DFT results

- CsLiYCl5 (space group C2/c): r2SCAN+rVV10 EFG tensor eigenvalue V_zz for Cs 7.97 ×10²¹ V/m², quadrupole asymmetry parameter for cesium 0.32, magnitude of the Cs quadrupole coupling constant 0.661 MHz, highest Cs NQR frequency 0.140 MHz, EFG tensor eigenvalue V_zz for Li -0.035 ×10²¹ V/m², quadrupole asymmetry parameter for lithium 0.77